First-principles data

Q: What does AM05 give for ZnGa2S4 (space group P-42m)?
A: The unit cell volume (7 atoms) is 143.4 Å³.

Task: estimate the DFT-PBEsol result for ScAgCd2 (space group No. 225).
Answer: conventional cell volume (Z = 4) 304.8 Å³

Task: estimate the DFT-r2SCAN result for Ca2Hg (space group No. 62).
Answer: unit cell volume 374.4 Å³, number of formula units Z 4 and volume per atom 31.20 Å³

Q: What does DFT-r2SCAN give for BaPt5Pb3 (space group No. 63)?
A: The unit cell volume (36 atoms) is 838.8 Å³.

Task: estimate the DFT-PBEsol result for NbNi4Al5 (space group No. 123).
Answer: volume of the conventional unit cell (10 atoms) 126.3 Å³

Q: What does DFT-r2SCAN give for Hf2GeSiO8 (space group No. 82)?
A: The unit cell volume is 238.7 Å³, the number of formula units Z is 2 and the volume per atom is 9.948 Å³.

Task: estimate the DFT-PBEsol result for Ba3Ag3Al2CdGe6 (space group No. 22) (remark: doubtful: it relaxed to a cell whose proportions differ from the given one's by over 8%).
Answer: volume of the conventional unit cell 1342 Å³ and number of atoms in the cell 60

Q: What does DFT-PBEsol give for Ca4ZnSe5 (space group No. 166)?
A: The unit cell volume (hexagonal axes, Z = 3) is 715.6 Å³.